{"formula": "hexagonal Y2Co3Si", "sg": "P6_3/mmc, No. 194", "xc": "r2SCAN", "zz component of the Y electric-field-gradient tensor in its principal axis system [×10²¹ V/m²]": -1.45, "EFG asymmetry parameter η at the Y site": 0.00, "zz component of the Co electric-field-gradient tensor in its principal axis system [×10²¹ V/m²]": -1.37, "EFG asymmetry parameter η at the Co site": 0.27, "abs(CQ) for Co [MHz]": 13.9, "highest-frequency Co NQR line [MHz]": 2.96}
{"formula": "La5Pt3Cu2Al15", "sg": "I4mm", "xc": "r2SCAN", "average Bader volume per La atom [Å3]": 22.5, "average Bader volume per Pt atom [Å3]": 36.0, "average Bader volume per Cu atom [Å3]": 25.8, "average Bader volume per Al atom [Å3]": 15.4}
{"formula": "monoclinic Sc3Zr2Ni2", "sg": "C2/m, No. 12", "xc": "r2SCAN", "zz component of the Zr electric-field-gradient tensor in its principal axis system [×10²¹ V/m²]": 1.35, "EFG asymmetry parameter η at the Zr site": 0.34, "abs(CQ) for Zr [MHz]": 5.75, "highest-frequency Zr NQR line [MHz]": 1.69, "zz component of the Ni electric-field-gradient tensor in its principal axis system [×10²¹ V/m²]": 4.54, "EFG asymmetry parameter η at the Ni site": 0.30}
{"formula": "amorphous Ge14As20Se66 (at.%)", "xc": "r2SCAN+rVV10", "remark": "a learned potential made the glass", "harmonic specific heat at 500 K [kJ/(kg K)]": 0.316, "harmonic specific heat at 600 K [kJ/(kg K)]": 0.318}
{"formula": "monoclinic K3AlGa2O6", "sg": "C2/m, No. 12", "xc": "MACE-MPA-0 (machine-learned potential)", "bulk modulus B0 [GPa]": 109}
{"formula": "trigonal VSn3Se8", "sg": "P-3m1, No. 164", "case": "-1.5% biaxial strain in the (0001) plane", "xc": "rev-vdW-DF2", "density of electronic states g(E) within roughly 0.4 eV on either side of the Fermi level [states/eV per atom]": 0.335, "spin polarisation near the Fermi level [%]": 57.45, "largest single-site spin moment (m_max) [μB]": 1.392, "elastic strain energy [meV/atom]": 3.867, "average in-plane stress (tensile positive) [GPa]": -1.672}
{"formula": "Heusler MnFe2Si", "xc": "PBEsol", "remark": "doubtful: the average over energy may be far from the value at the Fermi level itself, and can even change the other way", "spin polarisation near the Fermi level [%]": 84.11}
{"formula": "rhombohedral YSc2Pd4In", "sg": "R-3m, No. 166", "xc": "r2SCAN", "bulk modulus B0 [GPa]": 115}
{"formula": "SrThP2", "sg": "R-3m", "xc": "r2SCAN+rVV10", "E_form [eV/atom]": -1.63}
{"formula": "Sc5Ni9Si7", "sg": "P-6", "xc": "r2SCAN", "remark": "metallic, and in good metals electrons carry most of the heat", "B/G ratio": 1.87, "longitudinal wave speed cL [km/s]": 6.92, "transverse speed of sound [km/s]": 3.87, "Debye sound velocity vD [km/s]": 4.31, "θ_Debye [K]": 538, "minimum lattice contribution to the thermal conductivity [W/m-K]": 1.4}
{"formula": "monoclinic Pb2ZnSeS2", "sg": "C2/c, No. 15", "case": "on the lattice of Pb2SnSeS2", "xc": "PBEsol", "mean nearest-neighbor separation [Å]": 2.715, "avg. NN distance at the Zn site (6 neighbors) [Å]": 2.813}
{"formula": "orthorhombic Mg2SiO4(101)/cubic Ge(100)", "xc": "r2SCAN+rVV10 with HSE06 band edges", "valence band discontinuity ΔEv (positive if higher in Mg2SiO4) [eV]": -3.38, "conduction band discontinuity ΔEc (positive if higher in Mg2SiO4) [eV]": 2.73}
{"formula": "rhombohedral LiTaI6", "sg": "R-3, No. 148", "case": "temperature: 900, bands: hse06, carriers: holes, doping: 19", "xc": "phonons at Γ and the response to a field (r2SCAN+rVV10)", "ε_static as supplied to AMSET": 25.3, "effective PO phonon energy ħω_PO [meV]": 21}
{"formula": "orthorhombic Y3Au", "sg": "Pnma, No. 62", "xc": "r2SCAN", "remark": "metallic, and in good metals electrons carry most of the heat", "B/G ratio": 2.41, "longitudinal wave speed cL [km/s]": 3.48, "transverse speed of sound [km/s]": 1.80, "Debye sound velocity vD [km/s]": 2.01, "θ_Debye [K]": 195, "minimum lattice contribution to the thermal conductivity [W/m-K]": 0.42}
{"formula": "tetragonal CdZnSi2As4", "sg": "I-4, No. 82", "xc": "HSE06 + SOC", "900 K conductivity-to-relaxation-time ratio (undoped) [×10¹⁸ per Ω m s]": 0.00020}
{"formula": "Sc2NiPt3Si4", "sg": "P-4m2", "xc": "r2SCAN", "net spin moment [μB/atom]": 0.00}
{"formula": "NdOCl", "sg": "P4/nmm", "case": "holes", "xc": "r2SCAN + SOC", "(S²σ/τ)_max at T = 300 K [×10¹⁰ W/(m K² s)]": 34, "(S²σ/τ)_max at T = 600 K [×10¹⁰ W/(m K² s)]": 50, "(S²σ/τ)_max at T = 900 K [×10¹⁰ W/(m K² s)]": 57}
{"formula": "β-osmium tetraphosphide", "case": "(22-1)-oriented surface, terminated by 2 P, with Os3P8 beneath, from the bulk band edges", "xc": "r2SCAN", "surface EA [eV]": 3.93}
{"formula": "orthorhombic Ag2PbGeS4", "sg": "Ama2, No. 40", "xc": "r2SCAN", "shortest Ge–S distance [Å]": 2.22, "shortest Ag–S distance [Å]": 2.49, "shortest Pb–S distance [Å]": 2.90}
{"formula": "VP2O7", "sg": "P21", "case": "(10-1) surface, ending in O (out of 3 O) over O, P2O, 2 O (out of 3 O) and O", "xc": "r2SCAN+U", "surface energy per unit area [J/m²]": 0.93}
{"formula": "monoclinic FeAsS (iron sulfarsenide)", "sg": "P2_1/c, No. 14", "case": "at 300 K", "xc": "r2SCAN", "median mean free path of heat-carrying phonons [nm]": 89, "median phonon group velocity (heat-carrying modes) [km/s]": 4.0, "median lifetime of the phonons responsible for heat conduction [ps]": 21}
{"formula": "orthorhombic BaLaGaO4", "sg": "P2_12_12_1, No. 19", "case": "(010)-oriented surface", "xc": "r2SCAN", "surface energy per unit area [J/m²]": 1.08}
{"formula": "triclinic AgPd(BF4)F2", "sg": "P1, No. 1", "xc": "r2SCAN", "remark": "signs depend on the cell's orientation", "second-order nonlinear coefficient d22 [pm/V]": 35.9, "second-order nonlinear coefficient d32 [pm/V]": -24.3, "second-order nonlinear coefficient d11 [pm/V]": -12.3, "second-order nonlinear coefficient d12 [pm/V]": -11.3, "second-order nonlinear coefficient d31 [pm/V]": -10.4, "second-order nonlinear coefficient d33 [pm/V]": 6.69}
{"formula": "trigonal LaScPt2Ga2", "sg": "P-3m1, No. 164", "xc": "r2SCAN", "calculated E_gap [eV]": 0.00}